Simulation summary

Compound & Space group & System & Functional & Remark & Result & lab value \\
\hline
gamma-LaB3O6 & - & - & DFT-HSE06 & - & calculated min. direct gap 7.36 eV; ρ 4.98 g/cm^3; E_hull (compound itself excluded from the hull) 11 meV per atom & LaB3O6 (C2/c): density 4.219 g/cm³ (single crystal, calculated from X-ray cell) \\
InGaSb (In content 12.5%)/In0.1875Al0.8125As0.6875Sb0.3125 heterostructure, (001) orientation, at the in-plane lattice constant of GaSb & - & - & HSE06 with spin–orbit coupling & - & CBO (In0.1875Al0.8125As0.6875Sb0.3125 relative to In0.125Ga0.875Sb) 0.248 eV; VBO (In0.125Ga0.875Sb relative to In0.1875Al0.8125As0.6875Sb0.3125) 0.615 eV; calculated band gap E_g of In0.125Ga0.875Sb 0.453 eV; calculated band gap E_g of In0.1875Al0.8125As0.6875Sb0.3125 1.32 eV & - \\
Sr3MgZn2 intermetallic & P4/mmm, No. 123 & - & DFT-r2SCAN & - & electric field gradient V_zz at Mg -0.22 ×10²¹ V/m²; electric field gradient asymmetry η at the magnesium nucleus 0.00; absolute value of the nuclear quadrupole coupling constant of magnesium 1.06 MHz; highest ν_NQR(Mg) 0.317 MHz; electric field gradient V_zz at Zn 0.20 ×10²¹ V/m²; electric field gradient asymmetry η at the zinc nucleus 0.00 & - \\
CuSnGeTe3 & P21/m & - & r²SCAN+rVV10 & - & heat of formation -0.08 eV/atom & - \\
bismuth indium selenide (BiIn3Se6) & P21/m, No. 11 & (0 1 0) slab, 6.2 Å thick layer & DFT (LDA) & doubtful: it includes the strain energy of another functional's geometry & surface energy 0.59 J m⁻² & - \\
Cu5Na2Si4O14 & P-1, No. 2 & - & DFT-HSE06 & - & calculated min. direct gap 4.04 eV & - \\
orthorhombic copper antimony disulfide (001) covered by monoclinic tricalcium tungstate (001) & - & - & r²SCAN+rVV10 with HSE06 band edges & - & VBO (Ca3WO6 relative to CuSbS2) -1.83 eV; CBO (Ca3WO6 relative to CuSbS2) 1.15 eV & - \\
ZnAu2Sn intermetallic & Fm-3m, No. 225 & - & mBEEF & - & heat of formation -0.03 eV/atom & - \\
HAsO3 & P21/c & - & r²SCAN+rVV10 & - & n(O 2p) per atom summed over filled states 4.9; occupied O 2p band centre relative to the VBM -2.20 eV & - \\
Ir4Ga8B & I41/acd & - & DFT-r2SCAN & - & Ir 5d contribution to N(E_F) in states per eV per Ir atom 0.32; Ga 4s contribution to N(E_F) in states per eV per Ga atom 0.027; Ga 4p contribution to N(E_F) in states per eV per Ga atom 0.23; B 2p contribution to N(E_F) in states per eV per B atom 0.15 & - \\
BaCu4As2 & R-3m & (10-10) surface, 4.8 Å film & DFT-PBEsol & - & work function φ 3.71 eV & - \\
barium scandium palladium arsenide (Ba2ScPd3As4) & P-4m2, No. 115 & - & DFT-r2SCAN & - & absolute value of the nuclear quadrupole coupling constant of scandium 11.2 MHz; highest ν_NQR(Sc) 2.40 MHz & - \\
aluminum chromium fluoride (AlCrF6) & R-3, No. 148 & - & r²SCAN+U & - & μ_Cr 2.41 Bohr magnetons & - \\
Li2GeSSe2 & Imm2, No. 44 & - & LC-ωPBE & without LO-TO splitting & top zone-centre optical mode 385 cm^-1 & - \\
V2Rh2In intermetallic & I4/mmm, No. 139 & - & HSE12s & - & average volume per atom 14.5 A^3/atom & - \\
Pb3CuO4 & Cmcm & - & r²SCAN+rVV10 & - & magnitude of the Cu spin magnetic moment with spin-orbit coupling 0.51 Bohr magnetons & - \\
In2MgGeN4 & I-42m, No. 121 & (100) plane strained biaxially by -1% & PET-OMAD-S (machine-learned potential) & - & energy difference ΔE with respect to the unstrained lattice 1.528 meV per atom; average in-plane stress (σ_xx + σ_yy)/2 (tensile > 0) -1.815 GPa & - \\
Ba2HfNbN4 & P4mm & - & DFT-r2SCAN & - & electric field gradient V_zz at Hf 9.38 ×10²¹ V/m²; electric field gradient asymmetry η at the hafnium nucleus 0.00; absolute value of the nuclear quadrupole coupling constant of hafnium 764 MHz; highest ν_NQR(Hf) 164 MHz; electric field gradient V_zz at Nb 10.4 ×10²¹ V/m²; electric field gradient asymmetry η at the niobium nucleus 0.00 & - \\
Sr2CaRhO6 & P21/c & at 600 K & DFT-r2SCAN & - & median phonon MFP for thermal transport 12 nm; median group velocity of heat-carrying phonons 2.9 km/s; τ_median of heat-conducting phonons 3.3 ps & - \\
Ba3Y intermetallic & Cmmm, No. 65 & - & DFT-r2SCAN & without LO-TO splitting & top zone-centre optical mode 100 cm^-1 & - \\
Y4C2F & Imma, No. 74 & - & DFT-r2SCAN & - & C11 154 GPa; C12 30.8 GPa; C13 55.5 GPa; C22 155 GPa; C23 67.3 GPa; C33 138 GPa & - \\
zirconium vanadium molybdenum silicide (ZrV19Mo4Si8) & I-4m2, No. 119 & - & DFT-HSE06 & - & density of states within about 0.4 eV of the Fermi energy 0.753 states/eV per atom & - \\
Zr6IrAl2 intermetallic & P-62m, No. 189 & - & DFT-r2SCAN & - & volume-specific absorption cross-section σ_abs/V of a small sphere in H₂O (400–700 nm) 14 μm²/μm³; volume-specific absorption cross-section σ_abs/V of a small sphere in H₂O (700–1350 nm) 5.4 μm²/μm³ & - \\
tungsten molybdenum aluminum carbide (W3Mo3Al2C4) & P3m1, No. 156 & - & DFT-HSE06 & - & density of states within about 0.4 eV of the Fermi energy 0.593 states/eV per atom & - \\